First-principles data

Mg4TeSe3 in R3m, Se vacancy, site 3a at 0 0 0.55; r²SCAN+rVV10 with HSE06 band edges (remark: further charges may be stable); no-phonon line energy for electron trapping by the defect in charge state +2: 1.30 eV; relaxation energy for electron capture in charge state +2: 1.03 eV; ⟨ħω⟩ (e⁻ capture, initial q = +2): 13 meV; S (Huang–Rhys, lower bound) for e⁻ capture at q = +2: 77.3; classical nonradiative multiphonon (NMP) barrier for electron capture in charge state +2: 0.02 eV
B₂Mg₃O₆ in Pnnm, No. 58, boron-site vacancy (VB); r²SCAN with HSE06 band edges (remark: further charges may be stable); no-phonon line energy for electron trapping by the defect in charge state -1: 3.78 eV; relaxation energy for electron capture in charge state -1: 0.94 eV; ⟨ħω⟩ (e⁻ capture, initial q = -1): 69 meV; S (Huang–Rhys, lower bound) for e⁻ capture at q = -1: 13.6; classical nonradiative multiphonon (NMP) barrier for electron capture in charge state -1: 2.15 eV; peak emission energy Eem for electron capture at charge -1 (if radiative): 2.84 eV
GaLa₂N₃ in C2/c, No. 15, nitrogen-site vacancy (VN), 4e site (0, 0.6, 0.25); r²SCAN with HSE06 band edges (remark: further charges may be stable); no-phonon line energy for electron trapping by the defect in charge state +3: 1.65 eV; relaxation energy for electron capture in charge state +3: 0.78 eV; ⟨ħω⟩ (e⁻ capture, initial q = +3): 36 meV; S (Huang–Rhys, lower bound) for e⁻ capture at q = +3: 21.6; classical nonradiative multiphonon (NMP) barrier for electron capture in charge state +3: 0.24 eV; peak emission energy Eem for electron capture at charge +3 (if radiative): 0.87 eV
ZB AsGa, interstitial zinc atom (Znᵢ); r²SCAN with HSE06 band edges; ZPL position for hole capture by a center of charge +1: 0.82 eV; relaxation energy for hole capture in charge state +1: 0.12 eV; luminescence peak if a centre of charge +1 captures a hole radiatively: 0.70 eV; 300 K emission peak width (FWHM) for capture of a VBM hole by the +1 charge state: 0.19 eV
KNb3O8 in Cmcm, interstitial O; r²SCAN with HSE06 band edges; no-phonon line energy for electron trapping by the defect in charge state +1: 2.56 eV; relaxation energy for electron capture in charge state +1: 1.43 eV; ⟨ħω⟩ (e⁻ capture, initial q = +1): 76 meV; S (Huang–Rhys, lower bound) for e⁻ capture at q = +1: 18.7; classical nonradiative multiphonon (NMP) barrier for electron capture in charge state +1: 0.22 eV; peak emission energy Eem for electron capture at charge +1 (if radiative): 1.13 eV
ordered Ge₀.₂₅Si₀.₇₅O₂ in P3₂21, No. 154, native oxygen interstitial (Oᵢ); r²SCAN with HSE06 band edges; ZPL position for hole capture by a center of charge -1: 3.65 eV; relaxation energy for hole capture in charge state -1: 2.47 eV; ⟨ħω⟩ (h⁺ capture, initial q = -1): 34 meV; Huang–Rhys factor S (lower bound, hole capture, q = -1): 73.4; ΔEb (classical, nonradiative hole capture, q = -1): 0.14 eV; luminescence peak if a centre of charge -1 captures a hole radiatively: 1.18 eV
In₂O₆Te in P321, No. 150, native oxygen interstitial (Oᵢ); r²SCAN with HSE06 band edges; ZPL position for hole capture by a center of charge 0: 1.66 eV; relaxation energy for hole capture in charge state 0: 0.96 eV; ΔEb (classical, nonradiative hole capture, q = 0): 0.13 eV; luminescence peak if a centre of charge 0 captures a hole radiatively: 0.71 eV
LuTe₂Tl in R3̄m, No. 166, tellurium-site vacancy (VTe); r²SCAN+rVV10 with HSE06 band edges (remark: further charges may be stable); no-phonon line energy for electron trapping by the defect in charge state +1: 0.69 eV; relaxation energy for electron capture in charge state +1: 0.32 eV; ⟨ħω⟩ (e⁻ capture, initial q = +1): 7 meV; S (Huang–Rhys, lower bound) for e⁻ capture at q = +1: 48.1; classical nonradiative multiphonon (NMP) barrier for electron capture in charge state +1: 0.11 eV; peak emission energy Eem for electron capture at charge +1 (if radiative): 0.38 eV
B₂O₄Pd in I4̄2d, No. 122, interstitial hydrogen atom (Hᵢ); r²SCAN with HSE06 band edges; ZPL position for hole capture by a center of charge 0: 2.00 eV; relaxation energy for hole capture in charge state 0: 1.39 eV
AlF₃ in Pm3̄m, No. 221, fluorine-site vacancy (VF); r²SCAN with HSE06 band edges (remark: The perfect crystal gains by a distortion that a defect or a carrier set off in another calculation, so it is probably unstable at 0 K, and these numbers are for the undistorted form); ZPL position for hole capture by a center of charge 0: 6.98 eV; relaxation energy for hole capture in charge state 0: 2.63 eV; ⟨ħω⟩ (h⁺ capture, initial q = 0): 63 meV; Huang–Rhys factor S (lower bound, hole capture, q = 0): 41.8; ΔEb (classical, nonradiative hole capture, q = 0): 1.79 eV; luminescence peak if a centre of charge 0 captures a hole radiatively: 4.35 eV
monoclinic ZrO2 in P21/c, Co on Zr's site; r²SCAN with HSE06 band edges; no-phonon line energy for electron trapping by the defect in charge state -1: 2.84 eV; relaxation energy for electron capture in charge state -1: 0.82 eV; ⟨ħω⟩ (e⁻ capture, initial q = -1): 69 meV; S (Huang–Rhys, lower bound) for e⁻ capture at q = -1: 11.8; classical nonradiative multiphonon (NMP) barrier for electron capture in charge state -1: 1.24 eV; peak emission energy Eem for electron capture at charge -1 (if radiative): 2.02 eV
ordered InAs₀.₅P₀.₅ in P4̄m2, No. 115, phosphorus on the indium site (PIn); r²SCAN+rVV10 with HSE06 band edges; ZPL position for hole capture by a center of charge +1: 0.63 eV; relaxation energy for hole capture in charge state +1: 0.20 eV; ⟨ħω⟩ (h⁺ capture, initial q = +1): 23 meV; Huang–Rhys factor S (lower bound, hole capture, q = +1): 8.6; ΔEb (classical, nonradiative hole capture, q = +1): 0.24 eV; luminescence peak if a centre of charge +1 captures a hole radiatively: 0.43 eV
Cd3ZnTe4 in P-43m, Te on Cd's site; HSE; no-phonon line energy for electron trapping by the defect in charge state +1: 1.25 eV; relaxation energy for electron capture in charge state +1: 0.48 eV; ⟨ħω⟩ (e⁻ capture, initial q = +1): 14 meV; classical nonradiative multiphonon (NMP) barrier for electron capture in charge state +1: 0.30 eV; peak emission energy Eem for electron capture at charge +1 (if radiative): 0.76 eV; luminescence band width at 300 K for capture of an electron by the defect with charge +1: 0.38 eV
Hf₃N₂O₃ in Cm, No. 8, carbon at the nitrogen position (CN), site 2a: 0.56 0 0.36; r²SCAN with HSE06 band edges (remark: further charges may be stable); no-phonon line energy for electron trapping by the defect in charge state 0: 3.03 eV; relaxation energy for electron capture in charge state 0: 0.72 eV; ⟨ħω⟩ (e⁻ capture, initial q = 0): 61 meV; S (Huang–Rhys, lower bound) for e⁻ capture at q = 0: 11.8; peak emission energy Eem for electron capture at charge 0 (if radiative): 2.31 eV
ordered Ga₀.₅Al₁.₅O₃ in P1̄, No. 2, native aluminum interstitial (Alᵢ); r²SCAN with HSE06 band edges (remark: further charges may be stable); ZPL position for hole capture by a center of charge +1: 3.81 eV; relaxation energy for hole capture in charge state +1: 1.43 eV; ⟨ħω⟩ (h⁺ capture, initial q = +1): 84 meV; Huang–Rhys factor S (lower bound, hole capture, q = +1): 17.0; ΔEb (classical, nonradiative hole capture, q = +1): 0.99 eV; luminescence peak if a centre of charge +1 captures a hole radiatively: 2.38 eV
spinel MgSc₂Se₄, native scandium interstitial (Scᵢ); r²SCAN with HSE06 band edges; ZPL position for hole capture by a center of charge +2: 1.28 eV; relaxation energy for hole capture in charge state +2: 0.24 eV; luminescence peak if a centre of charge +2 captures a hole radiatively: 1.04 eV; 300 K emission peak width (FWHM) for capture of a VBM hole by the +2 charge state: 0.27 eV
Ca₂LaNbO₆ in R3, No. 146, oxygen-site vacancy (VO), site 9b, x/a = 0.07, y/b = 0.67, z/c = 0.28; r²SCAN with HSE06 band edges (remark: further charges may be stable); ZPL position for hole capture by a center of charge +1: 3.50 eV; ⟨ħω⟩ (h⁺ capture, initial q = +1): 52 meV; luminescence peak if a centre of charge +1 captures a hole radiatively: 2.34 eV
sillenite Bi₁₂O₂₀Si, europium at the bismuth position (EuBi); r²SCAN with HSE06 band edges; ZPL position for hole capture by a center of charge -1: 2.37 eV; luminescence peak if a centre of charge -1 captures a hole radiatively: 1.78 eV
monoclinic As₂Se₃ in P2₁/c, No. 14, fluorine at the selenium position (FSe), 4e site (0.13, 0.62, 0.6); HSE; ZPL position for hole capture by a center of charge 0: 1.06 eV; relaxation energy for hole capture in charge state 0: 0.57 eV; ⟨ħω⟩ (h⁺ capture, initial q = 0): 17 meV; Huang–Rhys factor S (lower bound, hole capture, q = 0): 34.1; ΔEb (classical, nonradiative hole capture, q = 0): 0.11 eV; luminescence peak if a centre of charge 0 captures a hole radiatively: 0.49 eV
MgP₂Si in Pna2₁, No. 33, arsenic at the silicon position (AsSi); r²SCAN with HSE06 band edges; ZPL position for hole capture by a center of charge 0: 1.49 eV; relaxation energy for hole capture in charge state 0: 0.21 eV; ⟨ħω⟩ (h⁺ capture, initial q = 0): 42 meV; Huang–Rhys factor S (lower bound, hole capture, q = 0): 5.0; ΔEb (classical, nonradiative hole capture, q = 0): 1.95 eV; luminescence peak if a centre of charge 0 captures a hole radiatively: 1.28 eV
CaO₈Te₃ in C2/c, No. 15, fluorine at the oxygen position (FO), 8f site, fractional coordinates 0.1, 0.24, 0.12; r²SCAN with HSE06 band edges; ZPL position for hole capture by a center of charge -1: 1.87 eV; relaxation energy for hole capture in charge state -1: 1.04 eV; ⟨ħω⟩ (h⁺ capture, initial q = -1): 54 meV; Huang–Rhys factor S (lower bound, hole capture, q = -1): 19.3; ΔEb (classical, nonradiative hole capture, q = -1): 0.16 eV; luminescence peak if a centre of charge -1 captures a hole radiatively: 0.83 eV
Sr2InNbO6 in P21/c, O vacancy, site 4e at 0.26 0.73 0.46; r²SCAN with HSE06 band edges; ZPL position for hole capture by a center of charge +1: 3.18 eV; relaxation energy for hole capture in charge state +1: 1.11 eV; ⟨ħω⟩ (h⁺ capture, initial q = +1): 51 meV; Huang–Rhys factor S (lower bound, hole capture, q = +1): 21.6; ΔEb (classical, nonradiative hole capture, q = +1): 0.95 eV; luminescence peak if a centre of charge +1 captures a hole radiatively: 2.06 eV
Cu3NbSe2S2 in Cmm2, Tb on Cu's site, site 4c at 0.25 0.25 0.48; r²SCAN with HSE06 band edges (remark: further charges may be stable); no-phonon line energy for electron trapping by the defect in charge state +2: 1.42 eV; relaxation energy for electron capture in charge state +2: 0.14 eV; ⟨ħω⟩ (e⁻ capture, initial q = +2): 23 meV; S (Huang–Rhys, lower bound) for e⁻ capture at q = +2: 6.2; classical nonradiative multiphonon (NMP) barrier for electron capture in charge state +2: 2.82 eV; peak emission energy Eem for electron capture at charge +2 (if radiative): 1.28 eV
CMgN₂ in R3̄m, No. 166, magnesium-site vacancy (VMg); r²SCAN with HSE06 band edges (remark: further charges may be stable); no-phonon line energy for electron trapping by the defect in charge state -1: 3.40 eV; relaxation energy for electron capture in charge state -1: 0.86 eV; ⟨ħω⟩ (e⁻ capture, initial q = -1): 63 meV; S (Huang–Rhys, lower bound) for e⁻ capture at q = -1: 13.7; classical nonradiative multiphonon (NMP) barrier for electron capture in charge state -1: 1.86 eV; peak emission energy Eem for electron capture at charge -1 (if radiative): 2.53 eV